Computed values

formula; symmetry; theory; spin polarisation of current [%]
hexagonal K3PoS2; P-62m, No. 189; r²SCAN+rVV10; -5
orthorhombic SrNb2F11; Ibam, No. 72; r2SCAN; 100